{"formula": "zinc-blende ZnTe (110) with a cubic InP (110) overlayer", "xc": "r2SCAN+rVV10 with HSE06 band edges", "remark": "this method missed its lab check", "conduction offset (film less substrate) [eV]": -1.03}